Simulation summary

| crystal | symmetry | theory | result |
|---|---|---|---|
| Ce2NAs | P3m1 | SevenNet-l3i5 (machine-learned potential) | unit cell volume (Z = 1) 99.76 Å³; volume per atom 24.94 Å³ |
| ScRhGaAl4 | P4/mmm | PET-OMat-S (machine-learned potential) | unit cell volume 119.4 Å³; number of formula units Z 1; volume per atom 17.06 Å³ |
| Ca2P2S6 | C2/m | r2SCAN+rVV10 | unit cell volume (20 atoms) 484.4 Å³; volume per atom 24.22 Å³ |
| ordered Hf0.75Ti0.25O2 | I-42m | DFT (PBEsol) | unit cell volume (24 atoms) 258.7 Å³; volume per atom 10.78 Å³ |
| HfZrTaSe6 | R3 | r2SCAN+D3(BJ) | unit cell volume (hexagonal axes) 648.5 Å³; number of atoms in the cell 27 |
| BaAl2Si2 | Cmcm | r2SCAN meta-GGA | unit cell volume 479.2 Å³; number of formula units Z 4 |
| cubic Ti3Sb | - | r2SCAN meta-GGA | unit cell volume 142.8 Å³; number of atoms in the cell 8; volume per atom 17.85 Å³ |
| InGaI3 | P21/m | r2SCAN+rVV10 | unit cell volume (Z = 4) 769.6 Å³ |
| Li4MgAu2Sn | P-4m2 | r2SCAN meta-GGA | unit cell volume (8 atoms) 133.8 Å³; volume per atom 16.73 Å³ |
| BaSr3Zr2O8 | Amm2 | r2SCAN meta-GGA | unit cell volume 444.6 Å³; number of formula units Z 2; volume per atom 15.88 Å³ |
| CsH2P3O9 | P1 | r2SCAN meta-GGA | unit cell volume 256.5 Å³; number of formula units Z 1; volume per atom 17.10 Å³ |
| SrMg2Ag4 | I4/mmm | PET-OMAD-S (machine-learned potential) | unit cell volume (Z = 2) 288.5 Å³; volume per atom 20.60 Å³ |
| Na2TaN2 | R-3m | r2SCAN+rVV10 | unit cell volume (hexagonal axes) 225.4 Å³; number of formula units Z 3; volume per atom 15.03 Å³ |
| Ca2ScTaO6 | Fm-3m | r2SCAN meta-GGA | unit cell volume (40 atoms) 516.4 Å³; volume per atom 12.91 Å³ |
| Ru2Pt | P-62m | TPSS | unit cell volume (Z = 2) 84.69 Å³ |
| Cs2InH5 | P4/mmm | HSE06 hybrid DFT | unit cell volume (8 atoms) 178.2 Å³ |